Computed values

CaGeO₅Zr in P1̄, T/K = 600 by r2SCAN -> lattice thermal conductivity 1.9 W/(m K), isotopically pure lattice thermal conductivity 1.9 W/(m K), lattice thermal conductivity in 100 nm grains 1.8 W/(m K), lattice thermal diffusivity 0.65 mm²/s, isochoric heat capacity 2.87 MJ/(m³ K), heat capacity weighted anharmonic linewidth percent of frequency 7.6
Ba2LuBiO6 in R-3, electrons by HSE06 + spin-orbit coupling -> highest power factor over relaxation time (with a coefficient of at least 100 microvolt per K, 300 K) 2.5 ×10¹⁰ W/(m K² s), highest power factor over relaxation time (with a coefficient of at least 100 microvolt per K, 600 K) 12 ×10¹⁰ W/(m K² s)
AlTaZn₂ in P4/mmm by r2SCAN -> absorption of a small sphere in water (400 to 700 nm) 12 μm²/μm³, absorption of a small sphere in water (700 to 1350 nm) 8.2 μm²/μm³
BaCeN2 in P63/mmc, (11-20) surface, 9.1 Å film by PBEsol -> surface energy 0.86 J/m²
Al₃As₂In₃Sb₄ in P3m1 by TPSSh -> theoretical band gap 0.18 eV
Ti3Fe2Zn in P4/mmm by PBEsol -> theoretical band gap 0.00 eV
Cr₄MnSe₈Zn in F4̄3m by r2SCAN and HSE06 -> static dielectric constant 11.0
Au₆GaZn₈ in R3̄ by r2SCAN -> states at the Fermi level 0.26 per eV per atom